compound & symmetry & case & method & remark & result \\
\hline
α-Al2O3 & R-3c & Zn on Al's site & HSE06 & - & donor level (+1/0) above E$_v$ 0.56 eV; donor level (+1/0) below E$_c$ 7.55 eV; acceptor level (0/-1) above E$_v$ 1.02 eV; acceptor level (0/-1) below E$_c$ 7.09 eV \\
SrSc2S4 & Pnma & Li on Sr's site & r²SCAN with HSE06 band edges & further charges may be stable & acceptor level (0/-1) above E$_v$ 0.10 eV; acceptor level (0/-1) below E$_c$ 2.24 eV \\
kesterite SnBeCu$_{2}$Se$_{4}$ & - & erbium dopant on a copper site, at (0, 0, 0), Wyckoff 2a & r²SCAN with HSE06 band edges & further charges may be stable; 4f levels left out & transition level (+2/0) above E$_v$ 0.85 eV; transition level (+2/0) below E$_c$ 0.35 eV \\
alpha-quartz SiO$_2$ & P3$_2$21, no. 154 & Hf–Hf complex (Hf$_{\mathrm{Si}}$–Hf$_{\mathrm{Si}}$) & PBE0 & - & donor level (+1/0) above E$_v$ 0.98 eV; acceptor level (0/-1) above E$_v$ 7.51 eV \\
Li$_3$DySb$_2$ & P-3m1, no. 164 & H interstitial (H$_{\mathrm{i}}$) & r²SCAN with HSE06 band edges & 4f levels left out & acceptor level (0/-1) above E$_v$ 0.01 eV; acceptor level (0/-1) below E$_c$ 0.12 eV \\
monoclinic ZrO$_2$ & P2$_1$/c, no. 14 & O-site Se (Se$_{\mathrm{O}}$), at (0.43, 0.17, 0.66) on a 4e lattice site & DD-RSH-CAM & further charges may be stable & transition level (+4/+2) above E$_v$ 2.42 eV; transition level (+4/+2) below E$_c$ 3.86 eV; transition level (+2/0) above E$_v$ 3.02 eV; transition level (+2/0) below E$_c$ 3.25 eV; transition level (0/-2) above E$_v$ 5.90 eV; transition level (0/-2) below E$_c$ 0.37 eV \\
C$_{10}$H$_6$N$_2$O$_4$ & P-1, no. 2 & O vacancy (V$_{\mathrm{O}}$), Wyck. 2i, x/a = 0.29, y/b = 0.43, z/c = 0.92 & DD-RSH-CAM & - & donor level (+1/0) above E$_v$ 0.95 eV; donor level (+1/0) below E$_c$ 3.12 eV \\
4H-SiC & - & C-site Cl (Cl$_{\mathrm{C}}$) & HSE06 & - & triple donor level (+3/+2) above E$_v$ 1.83 eV; triple donor level (+3/+2) below E$_c$ 1.31 eV; double donor level (+2/+1) above E$_v$ 2.19 eV; double donor level (+2/+1) below E$_c$ 0.95 eV; donor level (+1/0) above E$_v$ 2.52 eV; donor level (+1/0) below E$_c$ 0.62 eV \\
P$_2$TeS$_6$ & R3, no. 146 & S-site F (F$_{\mathrm{S}}$), Wyck. 9b, frac. coords. 0 0.68 0.14 & r²SCAN+rVV10 with HSE06 band edges & - & donor level (+1/0) above E$_v$ 0.96 eV; donor level (+1/0) below E$_c$ 1.03 eV; acceptor level (0/-1) above E$_v$ 1.34 eV; acceptor level (0/-1) below E$_c$ 0.65 eV \\
Ca3Ge4 & P63/m & Ga on Ge's site, site 6h at 0.37 0.06 0.25 & HSE06 & - & acceptor level (0/-1) above E$_v$ 0.35 eV; acceptor level (0/-1) below E$_c$ 0.35 eV \\
B1 MgO & - & Sc–vacancy complex (Sc$_{\mathrm{Mg}}$–V$_{\mathrm{O}}$) & HSE06 & - & triple donor level (+3/+2) above E$_v$ 1.91 eV; triple donor level (+3/+2) below E$_c$ 4.63 eV; double donor level (+2/+1) above E$_v$ 3.16 eV; double donor level (+2/+1) below E$_c$ 3.38 eV; donor level (+1/0) above E$_v$ 5.72 eV; donor level (+1/0) below E$_c$ 0.83 eV \\
Cs3AsS4 & Pnma & F on S's site, site 4c at 0.21 0.25 0.75 & HSE06 & - & transition level (+1/-1) above E$_v$ 1.89 eV; transition level (+1/-1) below E$_c$ 1.59 eV \\